bismuthinite (Bi2S3) in Pnma, Zr on Bi's site, site 4c at 0.01 0.25 0.17
functional: r2SCAN+rVV10 with HSE06 band edges
remark: further charges may be stable
zero-phonon line energy E_ZPL for capture of an electron by the defect with charge +2: 1.66 eV
Franck-Condon shift d_FC for capture of an electron by a center of charge +2: 0.24 eV
avg. phonon energy (e⁻ capture at q = +2): 22 meV
lower bound on the Huang–Rhys factor S for electron capture in charge state +2: 10.7
classical barrier for nonradiative electron capture in the +2 charge state: 2.09 eV
luminescence peak if a centre of charge +2 captures an electron radiatively: 1.42 eV

tetragonal ordered In0.5Al0.5P in No. 115, phosphorus interstitial (P_i)
functional: r2SCAN with HSE06 band edges
zero-phonon line energy E_ZPL for capture of an electron by the defect with charge +1: 1.23 eV
Franck-Condon shift d_FC for capture of an electron by a center of charge +1: 1.10 eV

delafossite CuRhO2 in R-3m, O vacancy
functional: r2SCAN with HSE06 band edges
remark: further charges may be stable
zero-phonon line energy E_ZPL for capture of a hole by the defect with charge -1: 1.89 eV
lattice reorganization energy λ (h⁺ capture, initial q = -1): 0.14 eV
average phonon energy for hole capture in charge state -1: 45 meV
lower bound to the Huang-Rhys S factor for hole capture at a centre in charge state -1: 3.2
classical barrier height E_b for nonradiative h⁺ capture at q = -1: 5.45 eV
emission peak energy for radiative hole capture in charge state -1: 1.75 eV

tetragonal silver thiogallate, sulfur interstitial (S_i)
functional: r2SCAN with HSE06 band edges
zero-phonon line energy E_ZPL for capture of an electron by the defect with charge +1: 1.66 eV
Franck-Condon shift d_FC for capture of an electron by a center of charge +1: 0.20 eV
avg. phonon energy (e⁻ capture at q = +1): 38 meV
classical barrier for nonradiative electron capture in the +1 charge state: 2.60 eV
luminescence peak if a centre of charge +1 captures an electron radiatively: 1.46 eV
FWHM at room temperature of the luminescence from electron capture by a centre of charge +1: 0.26 eV

tetragonal CaMg3SiN4 in No. 88, substitutional oxygen impurity at the nitrogen site (O_N), Wyckoff site 16f, x = 0.09, y = 0.42, z = 0.18
functional: r2SCAN with HSE06 band edges
zero-phonon line energy E_ZPL for capture of a hole by the defect with charge 0: 3.37 eV
lattice reorganization energy λ (h⁺ capture, initial q = 0): 1.17 eV
average phonon energy for hole capture in charge state 0: 58 meV
lower bound to the Huang-Rhys S factor for hole capture at a centre in charge state 0: 20.1
emission peak energy for radiative hole capture in charge state 0: 2.20 eV

Ga2SbSe4 in P4/nnc, Sb vacancy
functional: r2SCAN+rVV10 with HSE06 band edges
zero-phonon line energy E_ZPL for capture of a hole by the defect with charge -2: 1.44 eV
lattice reorganization energy λ (h⁺ capture, initial q = -2): 0.99 eV
average phonon energy for hole capture in charge state -2: 9 meV
lower bound to the Huang-Rhys S factor for hole capture at a centre in charge state -2: 106.5
classical barrier height E_b for nonradiative h⁺ capture at q = -2: 0.05 eV

triclinic scandium niobium oxide (Sc11Nb3O24) in No. 1, scandium interstitial (Sc_i)
functional: r2SCAN with HSE06 band edges
zero-phonon line energy E_ZPL for capture of a hole by the defect with charge +2: 3.38 eV
lattice reorganization energy λ (h⁺ capture, initial q = +2): 0.98 eV
average phonon energy for hole capture in charge state +2: 74 meV
lower bound to the Huang-Rhys S factor for hole capture at a centre in charge state +2: 13.3
emission peak energy for radiative hole capture in charge state +2: 2.40 eV

K2ThSeS2 in C2/m, Nb on Th's site
functional: r2SCAN+rVV10 with HSE06 band edges
zero-phonon line energy E_ZPL for capture of a hole by the defect with charge 0: 1.94 eV
lattice reorganization energy λ (h⁺ capture, initial q = 0): 0.43 eV
average phonon energy for hole capture in charge state 0: 32 meV
lower bound to the Huang-Rhys S factor for hole capture at a centre in charge state 0: 13.3
classical barrier height E_b for nonradiative h⁺ capture at q = 0: 1.32 eV
emission peak energy for radiative hole capture in charge state 0: 1.51 eV

AlVO4 in C2/m, Cl on O's site, site 4i at 0.14 0 0.01
functional: r2SCAN with HSE06 band edges
remark: further charges may be stable
zero-phonon line energy E_ZPL for capture of a hole by the defect with charge 0: 2.56 eV
lattice reorganization energy λ (h⁺ capture, initial q = 0): 0.49 eV
average phonon energy for hole capture in charge state 0: 91 meV
lower bound to the Huang-Rhys S factor for hole capture at a centre in charge state 0: 5.4
classical barrier height E_b for nonradiative h⁺ capture at q = 0: 2.16 eV
emission peak energy for radiative hole capture in charge state 0: 2.06 eV

tetragonal strontium scandium oxide (Sr3Sc2O6) in No. 139, substitutional lithium impurity at the strontium site (Li_Sr), Wyckoff position 4e at (0, 0, 0.18)
functional: r2SCAN with HSE06 band edges
remark: further charges may be stable
zero-phonon line energy E_ZPL for capture of an electron by the defect with charge 0: 3.42 eV
Franck-Condon shift d_FC for capture of an electron by a center of charge 0: 0.94 eV
avg. phonon energy (e⁻ capture at q = 0): 57 meV
lower bound on the Huang–Rhys factor S for electron capture in charge state 0: 16.4
classical barrier for nonradiative electron capture in the 0 charge state: 1.65 eV
luminescence peak if a centre of charge 0 captures an electron radiatively: 2.49 eV

triclinic Bi2S6O21 in No. 2, vacant oxygen site (Va_O), 2i site at (0.23, 0.7, 0.03)
functional: HSE06
remark: further charges may be stable
zero-phonon line energy E_ZPL for capture of a hole by the defect with charge -1: 4.02 eV
lattice reorganization energy λ (h⁺ capture, initial q = -1): 2.03 eV
average phonon energy for hole capture in charge state -1: 74 meV
classical barrier height E_b for nonradiative h⁺ capture at q = -1: 0.49 eV
emission peak energy for radiative hole capture in charge state -1: 1.99 eV
300 K emission peak width (FWHM) for capture of a VBM hole by the -1 charge state: 0.96 eV

triclinic ZnTaO3F in No. 2, fluorine-on-oxygen antisite defect (F_O), 2i site at (0.21, 0.38, 0.9)
functional: r2SCAN with HSE06 band edges
remark: further charges may be stable
zero-phonon line energy E_ZPL for capture of a hole by the defect with charge -1: 4.69 eV
lattice reorganization energy λ (h⁺ capture, initial q = -1): 2.30 eV
average phonon energy for hole capture in charge state -1: 37 meV
classical barrier height E_b for nonradiative h⁺ capture at q = -1: 0.62 eV
emission peak energy for radiative hole capture in charge state -1: 2.40 eV
300 K emission peak width (FWHM) for capture of a VBM hole by the -1 charge state: 0.87 eV